DFT results

ZrNi₂Al₅ in I4/mmm, #139 was studied in r²SCAN, where its volume of the unit cell (16 atoms) equals 231.0 Å³.

GeSi₂O₆ in C222, #21 was studied in PET-MAD-S 1.6 (machine-learned potential), where its volume of the unit cell (Z = 2) equals 261.3 Å³.